r²SCAN gives erbium scandium tungsten oxide (ErScWO6) in P312 (remark: 4f moments left out) a total spin moment per formula unit of 0.00 μB. r²SCAN gives cobalt rhodium selenide (Co3Rh2Se8) in C2/m a total magnetization of 0.00 μB per formula unit. r2SCAN+rVV10 gives Te2SO7 in Pmn21 a magnetic moment per formula unit of 0.00 μB. r2SCAN+rVV10 gives manganese platinum selenide (MnPtSe4) in C2/m (remark: other calculations of this phase find no net moment) a total magnetic moment of 3.09 μB per formula unit. r²SCAN gives CaGe2 in P63mc a net moment per formula unit of 0.00 μB. DFT-LDA predicts that iron thallium oxide (FeTlO3) in R-3 has a magnetic moment per formula unit of 0.00 μB. r²SCAN gives barium rhodium arsenide (Ba3RhAs3) in P63 a magnetic moment of 0.00 μB/formula unit. r2SCAN+rVV10 gives Sc2Sb in P4/nmm (remark: the magnetic order is undecided) a total spin moment of 0.40 μB per formula unit.